First-principles data

## vanadium platinum nitride (V₃PtN) (#221)
PBEsol results
lowest zone-center optical phonon frequency (negative if imaginary): 152.3 cm-1
direction-averaged CLTE at 300 K: 6.852 ppm/K
thermodynamic Grüneisen parameter γ_th at 300 K: 1.884
constant-pressure heat capacity at 300 K: 106.80 J/(mol K)
entropy (298.15 K): 127.25 J/(mol K)

## intermetallic Ti₄AgIn (#65)
r2SCAN, harmonic results
upper bound over lower bound of the lowest forbidden phonon frequency range (DFT-r2SCAN, 1 if there is none): 1
phonon zero-point energy computed with the r2SCAN functional: 33.7 meV per atom
vib. entropy (298 K, r2SCAN): 187.2 J/(mol K)

## strontium aluminum germanide (Sr₃Al₂Ge₂) (#71)
r²SCAN results
constant-volume heat capacity at 50 K: 65.8 J/(mol K)
constant-volume heat capacity at 100 K: 121.1 J/(mol K)
constant-volume heat capacity at 200 K: 156.1 J/(mol K)
constant-volume heat capacity at 298 K: 165.2 J/(mol K)
constant-volume heat capacity at 600 K: 172.2 J/(mol K)
constant-volume heat capacity at 1000 K: 173.6 J/(mol K)

## Sc4Pt2Ga5 (P2/m)
r²SCAN results
energy above the hull (EAH): 133 meV per atom
E_coh: 4.61 eV atom⁻¹
Fermi-level density of states: 0.49 per eV per atom
Sommerfeld constant without mass enhancement: 12.6 mJ/(mol K²)
mass density: 7.59 g/cm³
E_form (SOC): -0.818 eV atom⁻¹